DFT results

crystal, symmetry, case, method, Sb Mössbauer shift δ (w.r.t. InSb) [mm/s], Sb quadrupole coupling constant [mm/s], principal component of the electric field gradient at the antimony site [×10²¹ V/m²], quadrupole asymmetry parameter for antimony
PbSb2O6, P-31m, 121Sb Mössbauer spectrum, DFT (r2SCAN), 7.80, -1.94, 4.41, 0.00
Mg2AlSbO6, #146, 121Sb Mössbauer effect, DFT (r2SCAN), 8.25, -0.25, 0.57, 0.00
Sr2Sb2O2Se3, #12, 121Sb Mössbauer effect, DFT (r2SCAN), -5.38, 9.77, -22.3, 0.07
Ti4InSbN2, P-6m2, 121Sb Mössbauer spectrum, DFT (r2SCAN), 0.33, 8.78, -20.0, 0.00